Crystal  Symmetry  System  Theory  Remark  Result
CuPtF6  Cc  at 600 kelvin  r²SCAN  -  a-axis κ_ph within one 100 nm crystallite 1.5 W m⁻¹ K⁻¹; single-grain lattice thermal conductivity κ_l (b axis, 100 nm grain) 1.5 W m⁻¹ K⁻¹; c-axis κ_ph within one 100 nm crystallite 1.6 W m⁻¹ K⁻¹
ordered Hf0.25Zr0.75O2  I-42m  Zr vacancy (V_Zr), 2b (0 0 0.5), allowed μ_i giving the lowest defect E_form  r2SCAN with HSE06 band edges  -  formation energy with the Fermi level at midgap 1.64 eV
Ti6As  P-31m  -  r²SCAN  -  density of states within about 0.2 eV of the Fermi energy 0.549 states/eV per atom
PtPd3Te8  C2/m  neutral Pt-on-Pd antisite defect (Pt_Pd) (site 1 of 2), periodic cell with 36 atoms  GGA-PBEsol  -  density of states within about 0.4 eV of the Fermi energy 0.439 states/eV per atom
RuPdAs  F-43m  -  r2SCAN+SOC  -  density of states within about 0.4 eV of the Fermi energy 0.524 states/eV per atom
La5NiZn4  P4/mmm  -  r²SCAN  -  number of 5d electrons per lanthanum atom in filled states 2.6; occupied La 5d band center relative to the Fermi level -1.66 eV; number of 4f electrons per lanthanum atom in filled states 0.2; occupied La 4f band center relative to the Fermi level -1.03 eV; number of 3d electrons per nickel atom in filled states 8.8; occupied Ni 3d band center relative to the Fermi level -1.63 eV
La2TiO5  Pnma  O vacancy (V_O), 4c (0.26, 0.25, 0.38)  r2SCAN with HSE06 band edges  further charges may be stable  0–0 transition energy for hole capture starting from charge state +1 4.04 eV; relaxation energy for hole capture in charge state +1 1.22 eV; mean phonon energy E_ph for capture of a hole by the +1 charge state 55 meV; Huang–Rhys factor (lower bound) for hole capture in the +1 charge state 22.1; classical barrier for nonradiative hole capture in charge state +1 1.63 eV; free-to-bound emission peak (radiative hole capture, initial q = +1) 2.82 eV
C14H28CuN2O12S2  P-1  -  HSE  -  theoretical direct band gap 3.51 eV
NiAlCrO4  P41  -  r2SCAN+U  -  average Bader charge of Ni 1.33 e; average Bader charge of Al 2.58 e; average Bader charge of Cr 1.85 e; average Bader charge of O -1.44 e
CaCuSb  P63/mmc  -  r²SCAN  -  size of the Cu NMR quadrupolar coupling C_Q 38.5 MHz; highest nuclear quadrupole resonance frequency of copper 19.3 MHz; main component V_zz of the EFG tensor at Sb -4.96 ×10²¹ V/m²; Sb-site field-gradient asymmetry parameter 0.00; size of the Sb NMR quadrupolar coupling C_Q 65.1 MHz; highest nuclear quadrupole resonance frequency of antimony 19.5 MHz
Zr3W3Sb4Te10  R3m  -  r2SCAN+rVV10  -  net magnetic moment μ 0.0 μB/atom
TiSeS  P21/m  -  r2SCAN+rVV10  -  main component V_zz of the EFG tensor at S 1.08 ×10²¹ V/m²; S-site field-gradient asymmetry parameter 0.95; size of the S NMR quadrupolar coupling C_Q 1.82 MHz; highest nuclear quadrupole resonance frequency of sulfur 1.04 MHz
Sc3IrZn2  Cmmm  -  r²SCAN  -  number of 3d electrons per scandium atom in filled states 2.0; occupied Sc 3d band center relative to the Fermi level -2.08 eV; number of 5d electrons per iridium atom in filled states 8.1; occupied Ir 5d band center relative to the Fermi level -3.04 eV; number of 3d electrons per zinc atom in filled states 9.9; occupied Zn 3d band center relative to the Fermi level -7.35 eV
Sr2Ca2Pb2P2BiSb  Cm  -  GGA-PBEsol  -  Hill-averaged shear modulus G_H 8.25 GPa; modulus of elasticity (Hill average) 22.91 GPa; isotropic Poisson ratio (VRH) 0.388; v_L (polycrystal) 2.839 km s⁻¹; transverse wave speed c_T in a polycrystalline solid 1.213 km s⁻¹
SrRhNiGa2  I-4m2  Co atom occupying a Rh lattice site (Co_Rh), site fraction 1/5  SOGGA  -  density of states within about 0.4 eV of the Fermi energy 0.512 states/eV per atom
Ba2Zn2Se3S  C2/m  -  PET-OMat-S+D3(BJ) (machine-learned potential)  -  Hill-averaged shear modulus G_H 12.82 GPa; modulus of elasticity (Hill average) 33.08 GPa; highest Gamma-point phonon wavenumber of the calculated cell 282.0 cm^-1; energy relative to the ordered Pm structure 1.268 meV/atom; isotropic Poisson ratio (VRH) 0.290; v_L (polycrystal) 3.248 km s⁻¹